DFT (r2SCAN) predicts that Th2Ru2Tl [Cmmm, orthorhombic] has a plasma energy of 4.41 eV, a root-mean-square Fermi velocity of 5.12 ×10⁵ m/s, a product of resistivity and mean free path of 13.6 ×10⁻¹⁶ Ω m², a minimum unscreened plasma frequency of 2.84 eV, an ωp,max of 5.41 eV and a product of resistivity and electron mean free path along the most favourable axis of 9.53 ×10⁻¹⁶ Ω m².
WC gives MoAs2 [P63/mmc] a theoretical band-gap energy of 0.00 eV. Measurements on MoAs2 (C2/m) find a band gap of 0 eV (a metal, no gap).
DFT (r2SCAN) gives MgAu2Zn4 [P42/mnm, tetragonal] a gold 5d density of states at the Fermi energy per eV per gold atom of 0.036 and a zinc 3d density of states at the Fermi energy per eV per zinc atom of 0.005.
r2SCAN+U gives Fe5O8 [C2/m, monoclinic] an electron effective mass mn* (density of states) of 1.3 m₀, a conduction-band effective DOS at room temperature of 3.9e+19 cm^-3, an E(next same-spin CB) − E(lowest CB) of 1.51 eV, a separation between the spin-up and spin-down conduction band minima of 1.06 eV, a hole effective mass of 1.7 m₀ and a density of states effective mass of holes of 3.5 m₀.
hybrid DFT (HSE06) predicts that CaBi2HfO6 [R3, rhombohedral] has a theoretical band-gap energy of 4.40 eV.
DFT (r2SCAN) gives the (100) surface of Ba2ThAg2Se5 [C2/m, monoclinic] (6.3 Å slab) an E_vac − E_CBM of 3.01 eV.
hybrid DFT (HSE06) predicts that CrWO3 [P21/c, monoclinic] has a theoretical band-gap energy of 1.29 eV.
r2SCAN+rVV10 and r2SCAN predicts that BiAsTeSe2 [R3m, rhombohedral] has a single-crystal elastic constant C11 of 94.3 GPa, a single-crystal elastic constant C12 of 23.7 GPa, a single-crystal elastic constant C13 of 20.0 GPa, a single-crystal elastic constant C33 of 35.7 GPa, a single-crystal elastic constant C44 of 18.1 GPa and a single-crystal elastic constant C14 of -9.6 GPa.
r2SCAN+rVV10 with HSE06 band edges gives Fm-3m CaS(100) on Pm-3m ScF3(100) a valence-band offset (film minus the substrate) of 4.51 eV and a conduction-band offset (film minus the substrate) of -0.89 eV.
DFT (r2SCAN) predicts that Sc3Ni2Cu3 [P-62m, hexagonal] has a B0 of 108 GPa.
DFT (r2SCAN) predicts that La3Cu2Ag2 [C2/m, monoclinic] has a ħω_p (intraband, unscreened) of 3.00 eV, a minimum Drude plasma frequency over polarization directions of 2.45 eV, a lowest plasmon excitation energy of 11.16 eV, a LSPR quality factor −ε′/ε″ (λ = 633 nm) of 0.88, a percentage of solar radiation absorbed by an opaque slab of 36 % and a fraction of daylight transmitted by a 10-nm-thick film of 42 %.
DFT-PBEsol predicts that HfTa2NbC4 [Pmmm] has a lowest zone-center optical phonon frequency (negative if imaginary) of 92.22 cm-1, a λep of 0.764 and an electron mean free path at room temperature of 4.463 nm.
DFT (LDA) predicts that CoNi4Pd3 [Cmmm, orthorhombic] has a theoretical band-gap energy of 0.00 eV.
r2SCAN+U gives ZnFeGeO4 [P4122, tetragonal] a B0 of 181 GPa.
DFT (r2SCAN) gives antimony-121 Mössbauer spectra of CsSbTeO6 [P312, trigonal] a Sb Mössbauer isomer shift with respect to InSb of 7.76 mm/s, a Sb Mössbauer quadrupole coupling constant e²qQ of -1.98 mm/s, a Vzz at the Sb nucleus of 4.52 ×10²¹ V/m² and an electric field gradient asymmetry η at the antimony nucleus of 0.00.
DFT (r2SCAN) predicts that Ta3Ru2Pt [Cmmm, orthorhombic] has a plasma energy of 4.73 eV, a root-mean-square Fermi velocity of 4.17 ×10⁵ m/s, a product of resistivity and mean free path of 10.4 ×10⁻¹⁶ Ω m², a minimum unscreened plasma frequency of 3.59 eV, an ωp,max of 5.21 eV and a product of resistivity and electron mean free path along the most favourable axis of 8.00 ×10⁻¹⁶ Ω m².
r2SCAN+D3(BJ) gives PtS2Cl2 [C2/m, monoclinic] (uniaxially strained by +0.8% along [010]) (remark: without LO-TO splitting) a top zone-centre optical mode of 458 cm-1.
hybrid DFT (HSE06) predicts that Cd3SbClI2 [Pm, monoclinic] has a theoretical max. energy gap near EF of 1.342 eV and a theoretical HOMO-LUMO gap of 1.342 eV.
DFT (r2SCAN) gives CaAuInAl [Cmc21, orthorhombic] a gold 5d occupation number per atom of 9.6, an EF-referenced center of mass of the occupied Au 5d partial DOS of -5.40 eV, an indium 5s occupation number per atom of 1.3, an EF-referenced center of mass of the occupied In 5s partial DOS of -5.83 eV, an indium 5p occupation number per atom of 2.6 and an EF-referenced center of mass of the occupied In 5p partial DOS of -2.88 eV.
mBEEF predicts that RbPdO6Br [P312] has an electron band mass of 1.96 m₀.
DFT (r2SCAN) gives phenacite (Be2SiO4) a Froehlich coupling parameter of the electron polaron of 1.49, an e⁻ polaron binding energy of 189 meV, a conduction-band polaron mass of 0.68 m₀, a hole polaron coupling constant (Froehlich alpha) of 3.69 and a hole polaron binding energy of 482 meV.
SevenNet-0 (machine-learned potential) predicts that CrAu2Pd [P4/mmm, tetragonal] has an average volume per atom of 16.6 Å³ per atom.
DFT (r2SCAN) gives Na2GeS3 [P21/c, monoclinic] (300 K) a median mean free path Λ of thermal energy carriers of 14 nm, a median group velocity of heat-carrying phonons of 2.1 km s⁻¹ and a thermal-conductivity-weighted median phonon lifetime of 6.2 ps.
SevenNet-l3i5 (machine-learned potential) predicts that YScCuIn [F-43m] has a formation energy per atom of -0.31 eV atom⁻¹.